Simulation summary

r2SCAN meta-GGA predicts that orthorhombic Sr6Ag5Ga in No. 71 has a real part of the relative permittivity at 633 nm of -1.5 and an optical dielectric constant (imaginary part, 633 nm) of 6.2.
r2SCAN meta-GGA gives tetragonal Sc2CoZnC in No. 123 a mean Bader atomic volume of scandium of 11.0 Å³, a mean Bader atomic volume of cobalt of 16.3 Å³, a mean Bader atomic volume of zinc of 24.1 Å³ and a mean Bader atomic volume of carbon of 12.8 Å³.